r2SCAN run on SnZr6N (space group R-3, #148) finished: plasma frequency = 2.28 eV, v_F,rms = 2.97 ×10⁵ m/s, product of electrical resistivity ρ and carrier mean free path λ = 29.2 ×10⁻¹⁶ Ω m², minimum plasma frequency = 2.24 eV, highest plasma frequency ω_p in any direction = 2.37 eV, ρ × λ (best axis) = 26.2 ×10⁻¹⁶ Ω m²
PBEsol run on FeCaSi2 (space group Cmcm, #63), at 5 GPa finished: atomic volume = 15.9 Å³ per atom
QSGW with the vertex run on BeCd2Se3 (space group Cmc21, #36) finished: bandgap E_g (QSGW + vertex) = 2.97 eV, smallest direct gap in vertex-corrected quasiparticle self-consistent GW = 2.97 eV
r2SCAN run on ScPtZnAl (space group F-43m) finished: wavelength of the dip in reflectivity = 440 nm, dip reflectance = 36 %
r2SCAN run on Ba3Ti3O12B2 (space group P-62m, #189) finished: conduction-band effective mass = 1.20 mₑ
PBEsol run on Al4Ga3ZnCa2 (space group P-4m2, #115) (remark: without LO-TO splitting) finished: maximum zone-center phonon frequency (no LO-TO splitting) = 348 cm⁻¹
r2SCAN+rVV10 run on YTbH2I4 (space group P-6m2, #187) finished: conduction-band effective mass = 0.84 mₑ
r2SCAN+U run on AmMn2LaO6 (space group Pmc21, #26) finished: opposite-spin valence band edge below the VBM = 0.01 eV, opposite-spin conduction band edge above the CBM = 0.61 eV
r2SCAN run on CaLi2Se2 (space group P-3m1, #164) finished: clamped-ion permittivity ε_∞ computed with the r2SCAN functional = 4.54
r2SCAN run on IrRu2Nb3 (space group Cmmm, #65) finished: colour parameter L* = 83, color coordinate a* = -1, b* = 2, CIELAB chroma C* = 2
r2SCAN+rVV10 run on CrMnTe3 (space group R-3, #148) finished: number of electrons in occupied 3d states per Mn atom = 5.4, mean energy of the filled manganese 3d states measured from the Fermi level = -3.57 eV, number of electrons in occupied 3d states per Cr atom = 4.9, mean energy of the filled chromium 3d states measured from the Fermi level = -2.24 eV, number of electrons in occupied 5s states per Te atom = 1.8, mean energy of the filled tellurium 5s states measured from the Fermi level = -11.31 eV
r2SCAN+U+rVV10 run on Mn3K2Br2Cl6 (space group R-3m, #166) finished: m*_DOS (electrons) = 6.6 mₑ, N_c at 300 K = 4.3e+20 cm⁻³, energy separation to the next conduction band of the same spin = 0.01 eV, hole mass = 2.5 mₑ, hole DOS mass m_dh = 9.2 mₑ, effective density of states in the valence band at 300 K = 7e+20 cm⁻³
r2SCANh run on ZrBe8Sn7As12P4 (space group P1) finished: total magnetic moment per atom = 0.00 μB/atom
r2SCAN run on ZrNi6In (space group P4/mmm) finished: electronic DOS at the Fermi energy = 0.58 per eV per atom
PET-MAD-S 1.6+D3(BJ) (machine-learned potential) run on K2ThSnS4 (space group P2/m) finished: K_0 = 40 GPa
G0W0+BSE run on elpasolite CuKCs2F6, biaxial ε_∥ = -2.4%, (111) plane finished: exciton binding energy (lowest direct state) = 4.900 eV, first bright exciton energy E_X = 4.774 eV